1. orthorhombic trimanganese silicide (Mn3Si) (space group Pmm2): r2SCAN ω_p 2.52 eV, root mean square (RMS) electron velocity on the Fermi surface 2.22 ×10⁵ m/s, electrical resistivity times electron MFP 18.4 ×10⁻¹⁶ Ω m², lowest free-carrier plasma energy 2.01 eV, maximum plasma frequency 3.09 eV, ρλ along the most favorable axis 13.6 ×10⁻¹⁶ Ω m²